r2SCAN+rVV10 predicts that B2O3 in R3 has a cell volume V (hexagonal axes, Z = 18) of 1494 Å³.

r2SCAN predicts that orthorhombic Na3CuTe2 in No. 72 has a unit cell volume (24 atoms) of 667.7 Å³.

PET-OMat-S (machine-learned potential) predicts that hexagonal HfMn6Sn6 in No. 191 has a unit cell volume of 227.9 Å³ and a number of atoms in the cell of 13.

r2SCAN predicts that orthorhombic potassium aurate(III) in No. 63 has a cell volume V (16 atoms) of 305.1 Å³.

r2SCAN+rVV10 predicts that K4YNp3S8 in R-3m has a unit cell volume (hexagonal axes) of 1279 Å³ and a number of formula units Z of 3.

r2SCAN predicts that Li2PdF4 in C2/m has a unit cell volume of 175.6 Å³ and a number of formula units Z of 2.

GFN1-xTB (tight binding) gives tetragonal Ti4N5 in No. 87 a unit-cell volume of 168.9 Å³ and a number of atoms in the cell of 18.

HSEsol gives Ca3PbSe4 in Pmmm a conventional cell volume of 210.5 Å³, a number of formula units Z of 1 and a volume per atom of 26.31 Å³.